{"compound": "monoclinic ordered CuAlTe1.5S0.5", "space_group": "C2, no. 5", "system": "Si incorporated on the Al sublattice (SiAl)", "method": "r²SCAN+rVV10 with HSE06 band edges", "unpaired electrons (charge +1)": 0.00, "unpaired electrons (charge 0)": 1, "unpaired electrons (charge -1)": 0.00}
{"compound": "orthorhombic lanthanum indium oxide", "space_group": "Imma, no. 74", "method": "r²SCAN", "elastic constant (C11) [GPa]": 234, "elastic constant (C12) [GPa]": 91.6, "elastic constant (C13) [GPa]": 120, "elastic constant (C22) [GPa]": 200, "elastic constant (C23) [GPa]": 122, "elastic constant (C33) [GPa]": 301}